First-principles data

1. hexagonal rubidium scandium oxide RbScO2 (#194): DFT-r2SCAN Rb RMS displacement per axis at 298 K 0.089 Å, Sc RMS displacement per axis at 298 K 0.067 Å, O RMS displacement per axis at 298 K 0.076 Å